Simulation summary

crystal; symmetry; method; remark; result
TiCu2Al; P4/mmm; r2SCAN meta-GGA; without LO-TO splitting; highest optical phonon frequency at Γ 293 cm^-1
MgCrO3; P-1; r2SCAN+U; -; "second-order elastic constant C44 81.2 GPa; second-order elastic constant C55 92.8 GPa; second-order elastic constant C66 110 GPa; second-order elastic constant C14 -1.6 GPa; second-order elastic constant C15 1.5 GPa; second-order elastic constant C16 -10.8 GPa"